Simulation summary

When BiAuPd6Ba2 (R-3) is calculated with DFT (r2SCAN), the unscreened plasma energy of free electrons is 1.74 eV, the least unscreened plasma energy over polarisations is 1.42 eV, the plasmonic quality −ε1/ε2 at 633 nm is 0.04, the sunlight absorbed by an opaque piece is 45 %, the daylight through a 10 nm film is 32 % and the width of hyperbolic range is 0.00 eV. When TiZrTaS6 (P3m1) is calculated with BEEF-vdW (remark: doubtful: it relaxed to a cell whose proportions differ from the given one's by over 8%), the density of states within about 0.2 eV of the Fermi level is 0.359 states/eV per atom. In the lab, Ag2Te (P21/c) shows a band gap of 0.06 eV. When Ag2Te (silver(I) telluride) (Cmcm) is calculated with HSEsol, the calculated band gap is 0.85 eV. We ran DFT (r2SCAN) on RhCo4 (I4/m) and found that its field gradient Vzz (Co) is -0.59 ×10²¹ V/m², its field gradient's asymmetry (Co) is 0.35, its quadrupole coupling size (Co) is 5.94 MHz, its highest NQR line (Co) is 1.26 MHz, its field gradient Vzz (Rh) is 1.08 ×10²¹ V/m² and its field gradient's asymmetry (Rh) is 0.00. When ordered Hf0.25Zr0.75O2 (P-43m) is calculated with DFT (r2SCAN), the highest vibration at Γ, without the longitudinal shift is 733 cm⁻¹. When MgPoB2O6 (R-3) is calculated with r²SCAN shifted to the HSE06 gap with spin–orbit coupling, the refractive index at 589 nm (across c) is 2.19 and the refractive index at 589 nm (along c) is 2.06. When hexagonal ditungsten trinitride is calculated with DFT (r2SCAN), the energy of formation is -0.19 eV/atom. We ran hybrid DFT (HSE06) on Y3BC3 (Cmcm) and found that its calculated band gap is 0.00 eV. We ran r²SCAN+rVV10 with HSE06 band edges on germanium(110) covered by copper tantalum selenide (110) and found that its valence offset (film less substrate) is -1.29 eV and its conduction offset (film less substrate) is 0.433 eV. When PuCuAgS3 (P-1) is calculated with DFT (r2SCAN), the field gradient Vzz (Ag) is -5.33 ×10²¹ V/m², the field gradient's asymmetry (Ag) is 0.62, the field gradient Vzz (Cu) is 1.69 ×10²¹ V/m², the field gradient's asymmetry (Cu) is 0.44, the quadrupole coupling size (Cu) is 8.98 MHz and the highest NQR line (Cu) is 4.63 MHz. When Bi3Sr9N2 (P-3m1) is calculated with r²SCAN+rVV10, the states at the Fermi level per eV per atom of its element (Sr 4d) is 0.26, the states at the Fermi level per eV per atom of its element (Bi 6s) is 0.025, the states at the Fermi level per eV per atom of its element (Bi 6p) is 0.043 and the states at the Fermi level per eV per atom of its element (N 2p) is 0.011. When NbLi7O6 (R3) is calculated with DFT (r2SCAN), the elastic constant (C15) is 12.2 GPa. Measurements on CuInSe2 (I-42d) find a bulk modulus of 75 GPa. We ran PET-OMAD-S (machine-learned potential) on CuInSe2 (copper indium diselenide) (P3m1) and found that its bulk modulus is 56 GPa. We ran SCAN+rVV10 on Ca3SeO6 (R-3) (remark: doubtful) and found that its mean electron mass is 0.69 m_e. We ran r²SCAN+rVV10 on C12H12Cu2N8 (P2_1/c) and found that its energy above hull is 226 meV/atom, its cohesive energy is 4.88 eV/atom and its density is 1.93 g/cm³. When BiSrBaSbO6 (P-1) is calculated with DFT (r2SCAN), the electron Frohlich coupling is 1.78, the electron polaron binding is 103 meV, the electron polaron mass is 0.57 m_e, the hole Frohlich coupling is 2.90, the hole polaron binding is 171 meV and the hole polaron mass is 2.0 m_e.